Q: What does LDA give for Na$_{2}$Ag$_{3}$F$_{4}$Br [Cm, #8] (remark: doubtful: the cell and its end members may not have kept one structure)?
A: The mixing energy relative to Ag$_{5}$F$_{4}$Br and Na$_{5}$F$_{4}$Br in the I4/m structure is -6.311 meV per atom.